DFT results

Ga1 Nb2 Ta1 (P4/mmm, No. 123)
functional: r²SCAN
bulk modulus B_0: 183 GPa

As1 Au1 Cs1 Rb1 (Ama2, No. 40)
functional: GGA-PBEsol
bulk modulus B_0: 19 GPa

Hf3 Sb1 (I-4, No. 82)
functional: r²SCAN
bulk modulus B_0: 122 GPa

Cr4 In1 Mo1 (F-43m, No. 216)
functional: GGA-PBEsol
bulk modulus B_0: 233 GPa

TiNbRu3Al (Amm2)
functional: PET-MAD-S 1.6 (machine-learned potential)
bulk modulus B_0: 195 GPa

Ag4 Si1 Te5 (I4, No. 79)
functional: r²SCAN+rVV10
bulk modulus B_0: 55 GPa

Al4 As1 Ga2 P5 (P3m1, No. 156)
functional: PET-OMAD-S (machine-learned potential)
bulk modulus B_0: 79 GPa

Ca2NBr (R-3m)
functional: r²SCAN
bulk modulus B_0: 61 GPa

CaCu2S2 (I41/amd)
functional: r²SCAN
bulk modulus B_0: 50 GPa

Au5 Cr3 (Cmmm, No. 65)
functional: r²SCAN+rVV10
bulk modulus B_0: 142 GPa

Ca1 O4 Tm2 (Pnma, No. 62)
functional: r²SCAN
bulk modulus B_0: 124 GPa

SrSnSi3O9 (P-6c2)
functional: r²SCAN
bulk modulus B_0: 119 GPa